Computed values

B2Ir2Zn (I4/mmm, No. 139) | DFT (r2SCAN) | electrons per atom (filled shells, Ir 5d): 8.0 | band centre from the Fermi level (filled shells, Ir 5d): -4.37 eV | electrons per atom (filled shells, Zn 3d): 10 | band centre from the Fermi level (filled shells, Zn 3d): -7.87 eV | electrons per atom (filled shells, B 2p): 2.4 | band centre from the Fermi level (filled shells, B 2p): -6.19 eV
LiO2Pr (P21/c, No. 14), missing O atom (v(O)), Wyckoff 4e, fractional coordinates (0.07, 0.63, 0.8), defect formation energy minimized over allowed chemical potentials | r2SCAN with HSE06 band edges | formation energy with Fermi level in mid gap: -0.86 eV
Ag2HgGeS4 (I-42m) | DFT (r2SCAN) | specific heat at 300 K: 0.300 J/(g K)
AlMgRh2 (P4/mmm, No. 123) | DFT (LDA) | lowest optical phonon at the zone centre (negative if imaginary): 132.7 cm⁻¹
K2N4O12Pd (P21/c, No. 14) | DFT (r2SCAN) | mean Bader basin volume (K): 19.9 Å³ | mean Bader basin volume (Pd): 18.4 Å³ | mean Bader basin volume (N): 5.9 Å³ | mean Bader basin volume (O): 15.6 Å³
Pb2NbO4 (I4/mmm) | hybrid DFT (HSE06) | density of states within about 0.2 eV of the Fermi level: 0.351 states/eV per atom
orthorhombic yttrium monoaluminate | B3LYP | computed band gap: 7.73 eV
VS (Pnma), (010) surface, 7.9 Å film | hybrid DFT (HSE06) (remark: doubtful: it includes the strain energy of another functional's geometry) | surface energy: 1.31 J/m²